Calculated properties

[HSE06] Cd4BeS5 (space group I-4): net magnetic moment = 0.00 μB per formula unit